Computed values

1. monoclinic HgK2O4Pb in P2/m: r2SCAN shifted to the HSE06 gap calculated blueshift of the absorption onset from the bandgap 0.75 eV, absorption threshold for vertical transitions at α = 10 μm⁻¹ 3.21 eV, absorption coefficient at 589 nm from direct transitions 1.0 per μm, theoretical maximum power conversion efficiency of a 0.5 μm thick solar cell from direct absorption 15.3 %
2. monoclinic AgAs2CuNa4 in C2/m: r2SCAN shifted to the HSE06 gap calculated blueshift of the absorption onset from the bandgap 0.28 eV, absorption threshold for vertical transitions at α = 10 μm⁻¹ 1.74 eV, absorption coefficient at 589 nm from direct transitions 29 per μm, theoretical maximum power conversion efficiency of a 0.5 μm thick solar cell from direct absorption 27.7 %
3. tetragonal BiMg4RbSb2 in P4/mmm: r2SCAN+rVV10 shifted to the HSE06 gap calculated blueshift of the absorption onset from the bandgap 0.87 eV, absorption threshold for vertical transitions at α = 10 μm⁻¹ 2.53 eV, absorption coefficient at 589 nm from direct transitions 2.8 per μm, theoretical maximum power conversion efficiency of a 0.5 μm thick solar cell from direct absorption 12.1 %
4. TlAmBr3 in Cmcm: r2SCAN+rVV10 shifted to the HSE06 gap calculated blueshift of the absorption onset from the bandgap 0.08 eV, absorption threshold for vertical transitions at α = 10 μm⁻¹ 2.35 eV, absorption coefficient at 589 nm from direct transitions 3.0 per μm, theoretical maximum power conversion efficiency of a 0.5 μm thick solar cell from direct absorption 25.9 %
5. monoclinic BaGeSe4Sr in P2_1/m: r2SCAN+rVV10 shifted to the HSE06 gap calculated blueshift of the absorption onset from the bandgap 0.07 eV, absorption threshold for vertical transitions at α = 10 μm⁻¹ 3.43 eV, absorption coefficient at 589 nm from direct transitions 0.00 per μm, theoretical maximum power conversion efficiency of a 0.5 μm thick solar cell from direct absorption 11.1 %
6. monoclinic LiNpO5Pb in C2/c: r2SCAN shifted to the HSE06 gap + spin-orbit coupling calculated blueshift of the absorption onset from the bandgap 0.05 eV, absorption threshold for vertical transitions at α = 10 μm⁻¹ 3.52 eV, absorption coefficient at 589 nm from direct transitions 0.00 per μm, theoretical maximum power conversion efficiency of a 0.5 μm thick solar cell from direct absorption 8.2 %
7. C16H16O2 in P21/c: r2SCAN+rVV10 shifted to the HSE06 gap calculated blueshift of the absorption onset from the bandgap 0.16 eV, absorption threshold for vertical transitions at α = 10 μm⁻¹ 1.72 eV, theoretical maximum power conversion efficiency of a 0.5 μm thick solar cell from direct absorption 24.9 %
8. monoclinic GaIn5S7 in P2_1/m: r2SCAN shifted to the HSE06 gap calculated blueshift of the absorption onset from the bandgap 0.61 eV, absorption threshold for vertical transitions at α = 10 μm⁻¹ 2.80 eV, absorption coefficient at 589 nm from direct transitions 1.2 per μm, theoretical maximum power conversion efficiency of a 0.5 μm thick solar cell from direct absorption 16.6 %
9. monoclinic BaBr8NbTl2 in P2/m: r2SCAN+rVV10 shifted to the HSE06 gap calculated blueshift of the absorption onset from the bandgap 0.79 eV, absorption threshold for vertical transitions at α = 10 μm⁻¹ 2.73 eV, absorption coefficient at 589 nm from direct transitions 0.00 per μm, theoretical maximum power conversion efficiency of a 0.5 μm thick solar cell from direct absorption 8.8 %
10. orthorhombic CaCm2H8 in Immm: r2SCAN shifted to the HSE06 gap calculated blueshift of the absorption onset from the bandgap 0.76 eV, absorption threshold for vertical transitions at α = 10 μm⁻¹ 1.83 eV, absorption coefficient at 589 nm from direct transitions 15 per μm, theoretical maximum power conversion efficiency of a 0.5 μm thick solar cell from direct absorption 13.2 %
11. CsAuC2 in P4/mmm: r2SCAN shifted to the HSE06 gap + spin-orbit coupling calculated blueshift of the absorption onset from the bandgap 0.20 eV, absorption threshold for vertical transitions at α = 10 μm⁻¹ 2.97 eV, absorption coefficient at 589 nm from direct transitions 0.00 per μm, theoretical maximum power conversion efficiency of a 0.5 μm thick solar cell from direct absorption 9.8 %
12. SnAs2Te4 in R-3m: r2SCAN shifted to the HSE06 gap + spin-orbit coupling calculated blueshift of the absorption onset from the bandgap 0.20 eV, absorption threshold for vertical transitions at α = 10 μm⁻¹ 0.63 eV, absorption coefficient at 589 nm from direct transitions 120 per μm, theoretical maximum power conversion efficiency of a 0.5 μm thick solar cell from direct absorption 3.3 %
13. triclinic C10H10Br2Cu2N2 in P-1: r2SCAN+rVV10 shifted to the HSE06 gap calculated blueshift of the absorption onset from the bandgap 0.11 eV, absorption threshold for vertical transitions at α = 10 μm⁻¹ 2.41 eV, absorption coefficient at 589 nm from direct transitions 0.46 per μm, theoretical maximum power conversion efficiency of a 0.5 μm thick solar cell from direct absorption 18.4 %
14. rhombohedral BiNaSe2 in R-3m: r2SCAN+rVV10 shifted to the HSE06 gap calculated blueshift of the absorption onset from the bandgap 0.45 eV, absorption threshold for vertical transitions at α = 10 μm⁻¹ 2.42 eV, absorption coefficient at 589 nm from direct transitions 0.87 per μm, theoretical maximum power conversion efficiency of a 0.5 μm thick solar cell from direct absorption 17.5 %
15. trigonal IrO6RbSb in P312: r2SCAN shifted to the HSE06 gap calculated blueshift of the absorption onset from the bandgap 0.08 eV, absorption threshold for vertical transitions at α = 10 μm⁻¹ 2.05 eV, theoretical maximum power conversion efficiency of a 0.5 μm thick solar cell from direct absorption 25.1 %
16. orthorhombic As3Ba2Ta in Cmce: r2SCAN+rVV10 shifted to the HSE06 gap calculated blueshift of the absorption onset from the bandgap 0.11 eV, absorption coefficient at 589 nm from direct transitions 34 per μm, theoretical maximum power conversion efficiency of a 0.5 μm thick solar cell from direct absorption 17.0 %